Computed values

We ran r²SCAN on LaPdAuIn [R3m] and found that its density of states at the Fermi level is 0.61 per eV per atom.

We ran r²SCAN on RhPd3Si4 [Pm] and found that its density of states at the Fermi level is 0.22 per eV per atom.